First-principles data

Crystal	Symmetry	System	Method	Remark	Formation energy from the elements [eV atom⁻¹]	expt.
Mg3Mn2FeGe3	Pmmn	-	DFT-r2SCAN	-	-0.25	-
O7 P1 V1 Zr1	Pca2<sub>1</sub>	-	DFT-r2SCAN	-	-2.88	-
Br1 Te4 Tl3	P4/mmm	-	r2SCAN+rVV10	-	-0.34	-
Os2BeSi	Fm-3m	-	DFT-r2SCAN	-	-0.30	-
AgBiI4	Imma	-	DFT-PBE	-	-0.38	-
Co2 Cs8 I3 Se6	Cm	-	r2SCAN+rVV10	-	-1.17	-
rubidium silver fluoride (Rb<sub>3</sub>Ag<sub>2</sub>F<sub>11</sub>)	I4/mmm	-	DFT-r2SCAN	-	-1.88	-
Pt1 S1 Te1	P3m1	-	DFT-PBE	doubtful: it includes the strain energy of another functional's geometry	-0.27	-
barium cadmium bismuth antimonide (Ba<sub>2</sub>Cd<sub>2</sub>BiSb<sub>3</sub>)	P-4m2	-	r2SCAN+rVV10	-	-0.76	-
beryllium indium sulfide (BeIn<sub>2</sub>S<sub>4</sub>)	Pc	nonmagnetic calculation	DFT-r2SCAN	-	-0.86	-
Ge1 O4 Ti1	Pmmm	-	DFT-r2SCAN	-	-2.55	-
ReO3-type MoO<sub>3</sub>	Pm-3m	-	r2SCAN+U	-	-1.79	MoO3 (orthorhombic MoO3 type, Pnma): formation enthalpy -180.3 kcal/mol, or -1.955 eV/atom (298 K)
sodium palladium fluoride (NaPdF<sub>6</sub>)	R-3	-	r2SCAN+rVV10	-	-1.74	-
C2 Cl1 P1 Ta4	R-3m	-	r2SCAN+rVV10	-	-0.89	-
TiRuAl	I4mm	-	DFT-PBE	-	-0.59	-
sodium barium phosphide (NaBaP)	P-62m	-	r2SCAN+rVV10	-	-0.99	-
LiMg<sub>2</sub>Ga intermetallic	Fm-3m	-	DFT-PBE	-	-0.18	-
strontium hafnium zirconium oxide (Sr<sub>2</sub>HfZrO<sub>6</sub>)	P2<sub>1</sub>/c	-	DFT-PBE	-	-3.31	-
titanium molybdenum boride (TiMoB<sub>2</sub>)	Pmc2<sub>1</sub>	-	DFT-r2SCAN	-	-0.85	-
sodium gold thallium arsenide (NaAu<sub>3</sub>Tl<sub>2</sub>As<sub>2</sub>)	R3m	nonmagnetic calculation	r2SCAN+rVV10	-	-0.16	-
sodium lithium chloride (Na<sub>3</sub>LiCl<sub>4</sub>)	Pm-3m	-	DFT-PBE	-	-1.82	-
KClO4	P41212	no spin	DFT-r2SCAN	-	-0.72	KClO4 (Pnma): formation enthalpy -432.8 kJ/mol (298.15 K)
calcium magnesium titanium oxide (CaMgTi<sub>2</sub>O<sub>6</sub>)	R-3	-	DFT-r2SCAN	-	-3.31	-
nickel cobalt oxide (NiCoO<sub>2</sub>)	R-3m	-	r2SCAN+U	-	-1.23	-